Computed values

Task: estimate the DFT-r2SCAN result for KGeH2 (P1).
Answer: H 1s PDOS per atom integrated over occupied states 1.1 and occupied H 1s band centre relative to the VBM -4.48 eV

Q: What does r²SCAN+rVV10 give for K2CaPbBr6 (P21/c)?
A: The K 3p PDOS per atom integrated over occupied states is 6.0, the occupied K 3p band centre relative to the VBM is -12.02 eV, the Pb 6s PDOS per atom integrated over occupied states is 2.0, the occupied Pb 6s band centre relative to the VBM is -6.11 eV, the Pb 6p PDOS per atom integrated over occupied states is 1.4 and the Br 4p PDOS per atom integrated over occupied states is 5.6.

Task: estimate the r²SCAN+rVV10 result for monoclinic AsRaS3 (P21/c, no. 14).
Answer: As 4s PDOS per atom integrated over occupied states 1.4, occupied As 4s band centre relative to the VBM -12.28 eV, As 4p PDOS per atom integrated over occupied states 2.9, S 3p PDOS per atom integrated over occupied states 4.8 and occupied S 3p band centre relative to the VBM -1.62 eV

Q: What does DFT-r2SCAN give for LaFe2Al10 (Cmcm)?
A: The La 5d PDOS per atom integrated over occupied states is 2.6, the occupied La 5d band centre relative to E_F is -2.80 eV, the La 4f PDOS per atom integrated over occupied states is 0.2, the occupied La 4f band centre relative to E_F is -1.47 eV, the Fe 3d PDOS per atom integrated over occupied states is 7.1 and the occupied Fe 3d band centre relative to E_F is -1.77 eV.

Task: estimate the DFT-r2SCAN result for rhombohedral AgSe6Ti3 (R-3, no. 148).
Answer: Ag 4d PDOS per atom integrated over occupied states 9.8, occupied Ag 4d band centre relative to E_F -4.41 eV, Ti 3d PDOS per atom integrated over occupied states 2.7, occupied Ti 3d band centre relative to E_F -3.12 eV, Se 4p PDOS per atom integrated over occupied states 4.6 and occupied Se 4p band centre relative to E_F -3.48 eV

Q: What does DFT-r2SCAN give for La2Ni3RuSb4 (P-4m2)?
A: The Ru 4d PDOS per atom integrated over occupied states is 7.6, the occupied Ru 4d band centre relative to E_F is -2.10 eV, the Sb 5s PDOS per atom integrated over occupied states is 1.5, the occupied Sb 5s band centre relative to E_F is -10.07 eV, the Sb 5p PDOS per atom integrated over occupied states is 3.5 and the occupied Sb 5p band centre relative to E_F is -3.81 eV.

Task: estimate the DFT-r2SCAN result for monoclinic As2HgO8Zr (C2/m, no. 12).
Answer: As 4p PDOS per atom integrated over occupied states 1.1, occupied As 4p band centre relative to the VBM -4.66 eV, O 2p PDOS per atom integrated over occupied states 5.0 and occupied O 2p band centre relative to the VBM -2.37 eV

Task: estimate the DFT-r2SCAN result for ZrTi2NiPd3As4 (Pm).
Answer: Zr 4d PDOS per atom integrated over occupied states 3.1, occupied Zr 4d band centre relative to E_F -3.04 eV, Ti 3d PDOS per atom integrated over occupied states 2.9, occupied Ti 3d band centre relative to E_F -2.21 eV, Ni 3d PDOS per atom integrated over occupied states 8.9 and occupied Ni 3d band centre relative to E_F -2.16 eV

Q: What does r²SCAN+rVV10 give for rhombohedral AsTe2Ti2 (R-3m, no. 166)?
A: The Te 5s PDOS per atom integrated over occupied states is 1.8, the occupied Te 5s band centre relative to E_F is -11.19 eV, the Te 5p PDOS per atom integrated over occupied states is 4.3 and the occupied Te 5p band centre relative to E_F is -2.80 eV.

Task: estimate the DFT-r2SCAN result for Co2NiSb6 (P-31m).
Answer: Co 3d PDOS per atom integrated over occupied states 8.1, occupied Co 3d band centre relative to E_F -1.64 eV, Ni 3d PDOS per atom integrated over occupied states 8.9, occupied Ni 3d band centre relative to E_F -2.29 eV, Sb 5s PDOS per atom integrated over occupied states 1.7 and occupied Sb 5s band centre relative to E_F -9.26 eV

Task: estimate the DFT-r2SCAN result for orthorhombic AlGaZnZr (Pmmm, no. 47).
Answer: Zr 4d PDOS per atom integrated over occupied states 3.6, occupied Zr 4d band centre relative to E_F -2.45 eV, Zn 3d PDOS per atom integrated over occupied states 9.9, occupied Zn 3d band centre relative to E_F -7.75 eV, Ga 4s PDOS per atom integrated over occupied states 1.1 and occupied Ga 4s band centre relative to E_F -7.10 eV

Task: estimate the DFT-r2SCAN result for rhombohedral S2Y3 (R-3m, no. 166).
Answer: Y 4d PDOS per atom integrated over occupied states 2.1, occupied Y 4d band centre relative to E_F -2.84 eV, S 3p PDOS per atom integrated over occupied states 4.6 and occupied S 3p band centre relative to E_F -5.43 eV

Q: What does r²SCAN+U+rVV10 give for triclinic Br8Hg2RbTi (P-1, no. 2)?
A: The Br 4p PDOS per atom integrated over occupied states is 5.5 and the occupied Br 4p band centre relative to the VBM is -2.24 eV.

Q: What does DFT-r2SCAN give for orthorhombic AlNTi3 (Cmcm, no. 63)?
A: The Ti 3d PDOS per atom integrated over occupied states is 2.8, the occupied Ti 3d band centre relative to E_F is -1.87 eV, the Al 3p PDOS per atom integrated over occupied states is 2.6, the occupied Al 3p band centre relative to E_F is -2.35 eV, the N 2p PDOS per atom integrated over occupied states is 4.1 and the occupied N 2p band centre relative to E_F is -5.24 eV.

Q: What does DFT-r2SCAN give for rhombohedral Th3CmO8 (R-3m, no. 166)?
A: The Cm 5f orbital occupancy per atom is 6.8, the band center ε_5f − E_F of occupied Cm states is -1.82 eV, the O 2p PDOS per atom integrated over occupied states is 4.7 and the occupied O 2p band centre relative to E_F is -2.26 eV.

Task: estimate the DFT-r2SCAN result for tetragonal GeScTi (P4/nmm, no. 129).
Answer: Ge 4p PDOS per atom integrated over occupied states 3.5 and occupied Ge 4p band centre relative to E_F -2.64 eV